Computed values

AuSb (P2<sub>1</sub>/m) / PET-OMat-S (machine-learned potential) / volume of the unit cell (Z = 2) 92.39 Å³
SnRu<sub>2</sub>Mg<sub>2</sub> (P4/mbm) / MACE-MPA-0 (machine-learned potential) / conventional cell volume (Z = 2) 183.1 Å³
orthorhombic barium difluoride (Pnma) / PBE / cell volume (12 atoms) 222.8 Å³
Ga<sub>7</sub>Ag<sub>4</sub>Cu (P-3m1) / r2SCAN / volume of the conventional unit cell (12 atoms) 198.4 Å³
NiLa<sub>4</sub>O<sub>8</sub> (Cmmm) / r2SCAN+rVV10 / volume of the unit cell 354.3 Å³ / number of atoms in the cell 26
beta-gallium monosulfide / r2SCAN+D3(BJ) / unit-cell volume 171.6 Å³ / number of formula units Z 4
Au<sub>2</sub>Cs<sub>4</sub>AsP (Amm2) / PET-OMat-S (machine-learned potential) / cell volume (16 atoms) 606.3 Å³
BiSnSr<sub>2</sub>O<sub>6</sub> (Fm-3m) / OFR2 / cell volume V (Z = 4) 591.4 Å³
InAl<sub>2</sub>RhMg<sub>2</sub> (C2/m) / LDA / unit-cell volume 210.3 Å³ / number of atoms in the cell 12
Sr2Ga2Al2Te5S3 (P1) / PBEsol / conventional cell volume 401.6 Å³ / number of formula units Z 1
HfAl<sub>2</sub>BaO<sub>6</sub> (P4/mmm) / PET-OMat-S (machine-learned potential) / cell volume (Z = 1) 107.1 Å³ / volume per atom 10.71 Å³
ZrPCl (P-4m2) / PBEsol / unit-cell volume (Z = 2) 124.9 Å³
HfFe<sub>2</sub>F<sub>8</sub> (I-42m) / PET-OMat-S (machine-learned potential) / cell volume V 268.9 Å³ / number of atoms in the cell 22
Ga<sub>4</sub>SeS<sub>3</sub> (P3m1) / PET-MAD-S 1.6+D3(BJ) (machine-learned potential) / volume of the conventional unit cell 176.9 Å³ / number of formula units Z 1
Nb2O5 (Pbam) / MACE-MPA-0 (machine-learned potential) / unit cell volume (14 atoms) 248.1 Å³
rock-salt CrN (Fm-3m) / vdW-DF-cx / unit-cell volume (8 atoms) 67.84 Å³
Co<sub>3</sub>Ni (Pm-3m) / r2SCAN / unit cell volume (4 atoms) 42.80 Å³ / volume per atom 10.70 Å³
Si2Al (P4/mmm) / MACE-MPA-0 (machine-learned potential) / cell volume 47.29 Å³ / number of formula units Z 1 / volume per atom 15.76 Å³
Nb<sub>2</sub>PTe<sub>2</sub> (R-3m) / r2SCAN+rVV10 / volume of the unit cell (hexagonal axes, 15 atoms) 339.0 Å³
KCsS (F-43m) / PET-OMat-S+D3(BJ) (machine-learned potential) / cell volume V (Z = 4) 470.6 Å³
AlRh<sub>2</sub>Nb (P4/mmm) / PET-OMAD-S (machine-learned potential) / volume of the conventional unit cell 57.00 Å³ / number of formula units Z 1
Zn<sub>3</sub>Se<sub>2</sub>S (Cmc2<sub>1</sub>) / r2SCAN / cell volume 520.3 Å³ / number of formula units Z 4
Hf3Zr5Al4 (Cm) / PBEsol / conventional cell volume 485.1 Å³ / number of atoms in the cell 24 / volume per atom 20.21 Å³
HfTl<sub>2</sub>Br<sub>2</sub>I<sub>4</sub> (C2/m) / HSE06 / cell volume V (18 atoms) 727.5 Å³
AuCu<sub>2</sub>La<sub>4</sub>Ge (Pmm2) / PBEsol / volume of the conventional unit cell 200.3 Å³ / number of formula units Z 1
AlP (I4mm) / r2SCAN / conventional cell volume (4 atoms) 70.19 Å³
CsAgVF6 (Imma) / PBE+U / unit cell volume (Z = 4) 655.9 Å³
AgBGeO<sub>4</sub> (I-4) / HSE06 / unit cell volume 167.9 Å³ / number of atoms in the cell 14
Ta<sub>4</sub>Ti<sub>4</sub>SiGe<sub>3</sub> (Amm2) / PBEsol / volume of the unit cell (24 atoms) 397.5 Å³ / volume per atom 16.56 Å³
ZrS2 (R-3m) / rVV10 / volume of the conventional unit cell (hexagonal axes, 9 atoms) 225.1 Å³ / volume per atom 25.01 Å³
HgMg<sub>2</sub>Ge (Fm-3m) / BLYP / cell volume V (Z = 4) 336.7 Å³
VRe2 (Fd-3m) / SCAN+rVV10 (remark: doubtful) / volume of the unit cell 365.6 Å³ / number of atoms in the cell 24